DFT results

According to r2SCAN0, YGaF$_{6}$ in Fm$\bar{3}$m has a unit-cell volume of 525.8 Å³ and a number of atoms in the cell of 32.
According to PET-MAD-S 1.6 (machine-learned potential), TiWTaC$_{3}$ in P3m1 has a unit-cell volume (Z = 1) of 63.23 Å³.
According to r2SCAN+rVV10, RhSbTeO$_{6}$ in P2$_{1}$ has a unit-cell volume (Z = 8) of 888.5 Å³ and a volume per atom of 12.34 Å³.
According to PBEsol+U, AuCu3-type GdSn$_{3}$ (remark: not the ground state) has a cell volume of 101.0 Å³ and a number of atoms in the cell of 4.
According to PET-OMAD-S (machine-learned potential), C15 NaPt2 in Fd-3m has a volume of the conventional unit cell (24 atoms) of 418.2 Å³.
At the r2SCAN+D4 level, Hg$_{3}$ScOF$_{7}$ in P3m1 shows a volume of the unit cell of 179.0 Å³ and a number of formula units Z of 1.
At the DFT-PBEsol level, Ti$_{6}$PdCu in Pm$\bar{3}$ shows a unit cell volume (Z = 1) of 122.1 Å³.
According to optPBE-vdW, Ba$_{2}$O in P4/nmm has a unit cell volume of 244.9 Å³, a number of formula units Z of 2 and a volume per atom of 40.81 Å³.